DFT results

We ran r2SCAN on RuBe3 (Pmmn) and found that its unit cell volume (8 atoms) is 73.36 Å³.

When MgIn2Se4 (I-42m) is calculated with GAM, the unit cell volume is 434.1 Å³ and the number of atoms in the cell is 14.

When HgZnTe2 (P3m1) is calculated with PET-OMat-S+D3(BJ) (machine-learned potential), the unit cell volume (4 atoms) is 126.3 Å³.

We ran BEEF-vdW on spinel cadmium indium oxide and found that its unit cell volume (56 atoms) is 819.3 Å³ and its volume per atom is 14.63 Å³.

We ran MACE-MPA-0 (machine-learned potential) on rock-salt SnSb (Fm-3m) and found that its unit cell volume is 234.7 Å³ and its number of atoms in the cell is 8.

We ran PBEsol on cadmium orthogermanate (Cd$_2$GeO$_4$) (No. 122) and found that its unit cell volume (28 atoms) is 402.0 Å³.

When KRbSn2O3 (R-3m) is calculated with PBEsol, the unit cell volume (hexagonal axes, 21 atoms) is 462.3 Å³.

We ran r2SCAN on NiCuAl (No. 62) and found that its unit cell volume (12 atoms) is 141.0 Å³ and its volume per atom is 11.75 Å³.

When ScPd$_3$B (No. 221) is calculated with r2SCAN+rVV10, the unit cell volume is 73.35 Å³ and the number of formula units Z is 1.

When Hg$_2$Pt$_2$Ga (No. 71) is calculated with PBEsol, the unit cell volume is 183.6 Å³, the number of atoms in the cell is 10 and the volume per atom is 18.36 Å³.

When LiLa$_2$AgO$_2$S$_2$ (No. 115) is calculated with SevenNet-l3i5 (machine-learned potential), the unit cell volume (8 atoms) is 147.5 Å³.

When Pt$_3$Cu$_6$Au (No. 11) is calculated with r2SCAN, the unit cell volume (20 atoms) is 266.2 Å³.

We ran PET-OMat-S (machine-learned potential) on Fe$_3$Au$_5$ (No. 10) and found that its unit cell volume is 128.7 Å³, its number of atoms in the cell is 8 and its volume per atom is 16.09 Å³.

When HfZrGeSiO$_8$ (No. 82) is calculated with PBE, the unit cell volume is 247.7 Å³ and the number of formula units Z is 2.

When cubic Laves phase GdPt$_2$ is calculated with LDA, the unit cell volume is 431.8 Å³ and the number of atoms in the cell is 24.

We ran MACE-MPA-0 (machine-learned potential) on Ba$_2$ZnAl (No. 44) and found that its unit cell volume (Z = 2) is 263.4 Å³ and its volume per atom is 32.93 Å³.

When La2ScO2 (I4/mmm) is calculated with LDA (remark: doubtful: it relaxed to a cell whose proportions differ from the given one's by over 8%), the unit cell volume is 246.7 Å³ and the number of formula units Z is 2.

When NaB$_6$C (No. 38) is calculated with PBEsol, the unit cell volume (32 atoms) is 255.6 Å³ and the volume per atom is 7.987 Å³.

We ran r2SCAN on Ba$_2$Mn$_5$Ge$_4$ (No. 12) and found that its unit cell volume (Z = 2) is 497.6 Å³ and its volume per atom is 22.62 Å³.

When AgI$_3$O$_8$ (No. 82) is calculated with r2SCAN, the unit cell volume (Z = 8) is 1570 Å³ and the volume per atom is 16.35 Å³.

When SrFe$_2$B$_2$O$_7$ (No. 155) is calculated with PBE+U, the unit cell volume (hexagonal axes, Z = 3) is 563.4 Å³ and the volume per atom is 15.65 Å³.

When SnGe5Si4 (P21) is calculated with HSE06, the unit cell volume (20 atoms) is 451.6 Å³.

We ran HISS on Au$_3$NbS$_3$Te (No. 160) and found that its unit cell volume (hexagonal axes) is 650.4 Å³ and its number of atoms in the cell is 24.

We ran PBE on CsCl-type TiTc and found that its unit cell volume (2 atoms) is 29.92 Å³.